Computed values

Ba3CoON2 (#123) / r2SCAN meta-GGA / mean Bader basin volume V$_{Bader}$ of Ba 25.9 Å3 / mean Bader basin volume V$_{Bader}$ of Co 20.2 Å3 / mean Bader basin volume V$_{Bader}$ of O 18.3 Å3 / mean Bader basin volume V$_{Bader}$ of N 18.1 Å3
cubic CaRh$_3$C (Pm$\bar{3}$m, no. 221) / r2SCAN meta-GGA / mean Bader basin volume V$_{Bader}$ of Ca 11.2 Å3 / mean Bader basin volume V$_{Bader}$ of Rh 17.2 Å3 / mean Bader basin volume V$_{Bader}$ of C 7.7 Å3
SnSiF6 (Fm-3m) / r2SCAN meta-GGA / mean Bader basin volume V$_{Bader}$ of Sn 20.7 Å3 / mean Bader basin volume V$_{Bader}$ of Si 2.3 Å3 / mean Bader basin volume V$_{Bader}$ of F 15.8 Å3
BaS2 (Immm) / r2SCAN+rVV10 / mean Bader basin volume V$_{Bader}$ of Ba 27.4 Å3 / mean Bader basin volume V$_{Bader}$ of S 30.9 Å3